LDA+U predicts that ZnInGaSnN4 (Pm, monoclinic) has an energy of mixing from ZnGa2SnN4 and ZnIn2SnN4 in the Pmm2 structure of 5.649 meV/atom.
r2SCAN predicts that LiCuMg2O4 (C2/c, monoclinic) has a hole mass (at 9° from the normal to the bc plane) of 1.5 m_e, a hole mass (along b) of 3.6 m_e and a hole mass (at 9° from c) of 27 m_e.
r2SCAN gives RbAg3Ca4F12 (Im-3, cubic) an energy above hull of 56 meV/atom, a cohesive energy of 4.55 eV/atom and a density of 4.19 g/cm³.
r²SCAN with HSE06 band edges predicts that a zirconium-site vacancy in CuInZrSe3 (Cmcm, orthorhombic) has a transition level above valence band (0/-1) of 0.00 eV, a transition level below conduction band (0/-1) of 0.79 eV, a transition level above valence band (-1/-2) of 0.00 eV, a transition level below conduction band (-1/-2) of 0.78 eV, a transition level above valence band (-2/-3) of 0.01 eV and a transition level below conduction band (-2/-3) of 0.78 eV.
a dielectric-dependent hybrid + SOC predicts that the junction between PbZrxHf1−xO3 (x = 0.25) and LaScxY1−xO3 (x = 0.25), (001) orientation, at the in-plane lattice constant of LaSc0.25Y0.75O3 (remark: this method failed a lab check: barrier for electrons) has an electron barrier from the first layer into the second of 2.946 eV.
r2SCAN gives CsCaBrCl2 (P4/mbm) a formation energy of -2.54 eV per atom.
r2SCAN predicts that Ca12Cu6Al (Im-3, cubic) (remark: metallic, and in good metals electrons carry most of the heat) has a bulk over shear modulus of 2.21, a longitudinal sound speed of 4.08 km/s, a transverse sound speed of 2.17 km/s, a mean sound speed of 2.42 km/s, a Debye temperature of 237 K and a minimum lattice thermal conductivity of 0.50 W/(m K).
r2SCAN gives Mg2Ir3PtGe4 (P-4m2) a width of hyperbolic range of 0.00 eV and a mean interband ε2 from 800 to 2500 nm of 38.